Calculated properties

compound	space group	system	functional	adsorption energy of whole H2 in r2SCAN [eV]
Sc4TaN5(31-2)	C2/m, No. 12	-	DFT-r2SCAN	-0.10
Na3SrNb4O12(110)	Im-3, No. 204	-	DFT-r2SCAN	-0.18
HfGaGe	Cmcm	(131) surface	DFT-r2SCAN	-0.40